Calculated properties

- VPd3S (Cc), (010) surface: DFT-r2SCAN WF 5.0 eV
- glassy Si₀.₇Ca₀.₂₄Ba₀.₀₆O₀.₄₀₆N₀.₈₆₃: r²SCAN+rVV10 (remark: a learned potential made the glass) optical dielectric constant 3.63, zero-frequency dielectric constant 11.0
- alpha-Sr₂Cu(BO₃)₂: DFT-r2SCAN effective valence band density of states (300 K) 6.5e+19 cm⁻³, energy separation to the next valence band of the same spin 0.19 eV, energy distance to the opposite-spin VBM 0.74 eV
- RbTl₂Br₄ (P2/m): r²SCAN+rVV10 b-axis hole mass mh,b 0.74 m₀, hole mass along an axis tilted 8° from [101̄] 30 m₀, hole mass along an axis tilted 12° from [101] 37 m₀